First-principles data

| compound | space group | method | remark | formation energy [eV/atom] |
|---|---|---|---|---|
| Ti4Si3GeTe4 | I-42m | HSE06 | doubtful: it includes the strain energy of another functional's geometry | -0.7 |
| trigonal CaBe$_{5}$As$_{4}$ | P$\bar{3}$m1, trigonal | PET-MAD-S 1.6 (machine-learned potential) | - | -0.3 |
| rhombohedral BaGa$_{2}$PbO$_{6}$ | R$\bar{3}$, rhombohedral | N12 | - | -1.8 |
| MgTi3Ta2C6 | C2/m | r2SCAN | - | -0.7 |
| monoclinic ordered MoS$_{1.5}$Se$_{0.5}$ | Pm, monoclinic | HSE06 | doubtful: it includes the strain energy of another functional's geometry | -0.7 |
| tetragonal WCo$_{3}$Ni$_{4}$ | I4/mmm, tetragonal | OFR2 | doubtful: it includes the strain energy of another functional's geometry | 0.0 |
| monoclinic Li$_{3}$Ni$_{4}$SbO$_{8}$ | C2/m, monoclinic | r2SCAN+U | - | -1.6 |
| orthorhombic BiMg$_{2}$O$_{2}$(AsO$_{4}$) | Cmcm, orthorhombic | r2SCAN | - | -2.1 |
| orthorhombic CaNi$_{2}$O$_{4}$ | Cmcm, orthorhombic | r2SCAN+U | - | -1.6 |
| orthorhombic SrGaSn$_{5}$ | Cmc2$_{1}$, orthorhombic | r2SCAN | - | -0.3 |
| monoclinic NaAg$_{2}$SnF$_{8}$ | P2/m, monoclinic | r2SCAN+rVV10 | - | -2.2 |
| trigonal Ta$_{3}$Co$_{7}$MoAl | P3m1, trigonal | HSE06 | doubtful | -0.1 |
| monoclinic Fe$_{2}$Pd$_{8}$Au | C2/m, monoclinic | r2SCAN | - | -0.1 |
| monoclinic BaNi$_{2}$ | P2$_{1}$/m, monoclinic | r2SCAN+rVV10 | - | 0.1 |
| Ga3AlBSb5 | R3m | HSE06 | doubtful: it includes the strain energy of another functional's geometry | 0.0 |
| tetragonal TiNb$_{14}$Al | P4/mmm, tetragonal | r2SCAN | - | 0.0 |
| rhombohedral CsDyS$_{2}$ | R$\bar{3}$m, rhombohedral | r2SCAN+rVV10 | - | -2.2 |
| perovskite KZnF3 | Pm-3m | r2SCAN+D3 | - | -2.9 |
| monoclinic Y$_{2}$O$_{2}$(O$_{2}$) | C2/m, monoclinic | PBEsol | - | -3.1 |
| orthorhombic FeAsS (iron arsenide sulfide) | Pmn2$_{1}$, orthorhombic | r2SCAN | - | -0.4 |
| triclinic NiCu$_{2}$GeP$_{4}$ | P1, triclinic | r2SCAN+rVV10 | - | -0.2 |
| SrAgScTe3 | P21/m | r2SCAN+rVV10 | - | -1.3 |
| Zr4Mo7Ge6 | Im-3m | PBEsol | - | -0.3 |
| tetragonal MnI$_{2}$Br$_{5}$ | I4, tetragonal | r2SCAN+rVV10 | - | -0.4 |